crystal  space group  case  theory  remark  surface energy γ [J m⁻²]
D022 Al3Ti  I4/mmm  (110) surface plane  r2SCAN  -  1.9
NbBO4  I41/amd  (101) surface  r2SCAN  -  0.9
BiBaSe3  P2_12_12_1  (010) surface plane  r2SCAN  -  0.4
Sn2Pb3SeTe4  I4/mmm  (001) surface plane, 15.8 Å thick film  LDA  -  0.3
Ga3Pt2  P-3m1  (10-10) surface plane, top layer half a layer of Ga, then PtGa  r2SCAN  -  1.1
pyrochlore Ir2Bi2O7  -  (100) surface plane  r2SCAN  -  1.3
Ru2LiSi  Fm-3m  (100) surface plane  r2SCAN  -  2.0
SrNi2Si2  Cmcm  (112) surface, ending in Si over Sr  r2SCAN  -  1.2
IrTi2Ge2  C2/m  (001) surface plane, 8.4 Å thick film  r²SCAN+SOC  doubtful: it includes the strain energy of another functional's geometry  1.4
La2MgIrO6  P21/c  (111) surface  r2SCAN  -  1.4
BiMg2N  R-3m  (11-20) surface plane, 6.6 Å thick film  PBEsol  -  1.2
Fe3MnV4  P4/mmm  (111) surface plane  r2SCAN  -  2.7
NbTaVC3  I4mm  (110) surface plane, 6.5 Å thick film  r2SCAN  -  1.5
Heusler GaZrNi2  -  (111) surface plane, top layer half a layer of Ga, then Ni  r2SCAN  -  2.0
V2As4O15  P21  (012) surface  r2SCAN  perhaps lowered by a distortion  0.5
V4Mg2O9  C2/c  (110) surface plane, top layer half a layer of Mg2O3, then V2O3  r2SCAN  -  1.6
NiMgTb4  F-43m  (111) surface plane, ISPIN = 1  r2SCAN  -  1.0
FeBa2TlO5  C2/c  (51-1) surface plane  r²SCAN+U  -  0.8
N2O5S2F4  P1  (10-1) surface plane  r²SCAN+rVV10  -  0.1
Sn3Be2Se3S3Cl4  P-1  (101) surface plane  r2SCAN  -  0.1
TiSc2N3  P-3m1  (01-12) surface plane  r2SCAN  -  1.4
SrPO3F  P21/c  (001) surface, 10.3 Å film  vdW-DF3-opt1  doubtful: it includes the strain energy of another functional's geometry  0.5
MoTi  Cmmm  (021) surface plane  r2SCAN  -  2.5
Sc8C3N  R-3m  (01-12) surface plane  r2SCAN  -  1.2